Simulation summary

compound	space group	system	theory	remark	result
tetragonal Fe13La6Sn	I4/mcm	-	DFT-r2SCAN	-	ΔEf -0.1 eV atom⁻¹
cubic HfO2(111)/trigonal MgI2(0001)	-	-	r2SCAN+rVV10 with HSE06 band edges	-	Ev(HfO2) - Ev(MgI2) -1.09 eV; Ec(HfO2) - Ec(MgI2) 0.202 eV
amorphous Al0.35Hf0.24Si0.24Zr0.17O1.59N0.16	-	-	DFT-r2SCAN	a learned potential made the glass	static relative permittivity 13.030
cubic Fe4TaV	F-43m	-	SevenNet-0 (machine-learned potential)	-	polycrystalline shear modulus in the Voigt-Reuss-Hill approximation 58.23 GPa; Young's modulus (Voigt–Reuss–Hill average) 155.4 GPa; elastic stiffness c11 230.2 GPa; elastic stiffness c12 119.1 GPa; elastic stiffness c44 60.09 GPa; isotropic Poisson ratio (VRH) 0.334
yttrium oxide fluoride	-	P_i migration, rhombohedral, q = -1	RPA+ on r2SCAN's orbitals	this method missed its lab check	three-dimensional diffusion barrier 1.20 eV
monoclinic CsI6MgTi	C2	-	r2SCAN+U+rVV10	-	hole effective mass at 2° from the a* axis 2.4 m₀; hole mass 2° off the c-axis 16 m₀; b-axis hole effective mass 40 m₀
amorphous Ti0.3333O0.6667	-	In replacing Ti	DFT-HSE06	this method missed its lab check; a learned potential made the glass	spread (1σ) across sites of the vertical defect level above Ev for charge 0 to -1 0.15 eV
trigonal ordered Mg0.5Zn0.5MoN2	P-3m1	-2.4% uniaxial deformation along [0001]	DFT-r2SCAN	-	mean ε_trans 0.333 %